DFT results

With r2SCAN+U, we obtain for NiO5PdSr2 (Cmc21) an energy above hull of 104 meV/atom and a density of 5.83 g/cm³. Calculations on C12H15Cl2NO4 (P-1) with r2SCAN+rVV10 yield an energy above hull of 254 meV/atom, a cohesive energy of 4.62 eV/atom and a density of 1.62 g/cm³. With r2SCAN+rVV10, we obtain for C12H34Cl2N4O2P2Pt (P-1) an energy above hull of 125 meV/atom, a cohesive energy of 4.07 eV/atom, a density of 1.88 g/cm³ and a formation energy with spin-orbit coupling of -0.341 eV/atom. With r2SCAN+rVV10, we obtain for HPaSe2 (R3m) an energy above hull of 0.0 meV/atom, a cohesive energy of 4.95 eV/atom, a density of 7.50 g/cm³ and a formation energy with spin-orbit coupling of -1.324 eV/atom. With r2SCAN+rVV10, we obtain for Pb3S2Se (C2/c) an energy above hull of 6 meV/atom, a cohesive energy of 3.69 eV/atom, a density of 7.80 g/cm³ and a formation energy with spin-orbit coupling of -0.549 eV/atom. With r²SCAN, we obtain for K6O23U5V2 (P21/c) an energy above hull of 0.0 meV/atom, a cohesive energy of 5.95 eV/atom, a density of 5.16 g/cm³ and a formation energy with spin-orbit coupling of -3.000 eV/atom. Calculations on Fr2SiTe3 (C2/m) with r2SCAN+rVV10 yield an energy above hull of 0.0 meV/atom, a density of 5.25 g/cm³ and a formation energy with spin-orbit coupling of -0.802 eV/atom. With r2SCAN+U, we obtain for H2LiMn3O12P3 (C2/c) an energy above hull of 8 meV/atom and a density of 3.40 g/cm³. Calculations on BiCaEu2Na3Sb2 (Amm2) with r2SCAN+rVV10 yield an energy above hull of 2 meV/atom, a cohesive energy of 2.99 eV/atom, a density of 5.33 g/cm³ and a formation energy with spin-orbit coupling of -0.924 eV/atom. With r2SCAN+rVV10, we obtain for C12H15NO5 (P21) an energy above hull of 228 meV/atom, a cohesive energy of 4.76 eV/atom and a density of 1.55 g/cm³. With r2SCAN+rVV10, we obtain for AcBr6MgRb (P-31c) an energy above hull of 93 meV/atom, a cohesive energy of 3.71 eV/atom, a density of 3.99 g/cm³ and a formation energy with spin-orbit coupling of -1.994 eV/atom. Calculations on Cl6CuNaSc (C2) with r²SCAN yield an energy above hull of 25 meV/atom, a cohesive energy of 3.65 eV/atom and a density of 2.65 g/cm³. With r²SCAN, we obtain for Rb2BaPuF8 (I-4m2) an energy above hull of 1 meV/atom, a cohesive energy of 4.87 eV/atom, a density of 5.22 g/cm³ and a formation energy with spin-orbit coupling of -3.734 eV/atom. With r2SCAN+rVV10, we obtain for C28H20CoN8O12 (C2) an energy above hull of 407 meV/atom, a cohesive energy of 5.09 eV/atom and a density of 1.69 g/cm³. Calculations on TmOI (P4/nmm) with r2SCAN+rVV10 (remark: 4f levels left out) yield an energy above hull of 0.0 meV/atom, a density of 7.63 g/cm³ and a formation energy with spin-orbit coupling of -3.077 eV/atom. Calculations on I6Rb2U (P21/c) with r2SCAN+U yield an energy above hull of 0.0 meV/atom and a density of 4.50 g/cm³. With r²SCAN, we obtain for B15Bi2K7O30Sr (R32) an energy above hull of 11 meV/atom, a cohesive energy of 5.94 eV/atom, a density of 2.99 g/cm³ and a formation energy with spin-orbit coupling of -2.460 eV/atom. With r2SCAN+U, we obtain for O3SrV (Cmcm) an energy above hull of 67 meV/atom and a density of 3.39 g/cm³. Calculations on La2Se3 (P21/m) with r2SCAN+rVV10 yield an energy above hull of 76 meV/atom, a cohesive energy of 5.59 eV/atom and a density of 5.65 g/cm³. Experimentally, La2Se3 (I-43d) has a cohesive energy of 5.11 eV per atom (heats of formation) and a density of 6.32 g/cm³. With r²SCAN, we obtain for F6MgTi (R-3) an energy above hull of 0.0 meV/atom, a cohesive energy of 5.22 eV/atom and a density of 2.92 g/cm³. With r2SCAN+U, we obtain for F6H2Ni (C2/c) an energy above hull of 69 meV/atom and a density of 3.06 g/cm³. With r²SCAN, we obtain for AgV2AsO8 (P-3m1) an energy above hull of 82 meV/atom, a cohesive energy of 4.93 eV/atom and a density of 4.24 g/cm³. With r2SCAN+U, we obtain for KSrPuBr6 (P-31c) an energy above hull of 20 meV/atom and a density of 3.96 g/cm³. Calculations on Sr2GdCu2GaO7 (Ima2) with r2SCAN+U yield an energy above hull of 0.0 meV/atom and a density of 6.26 g/cm³.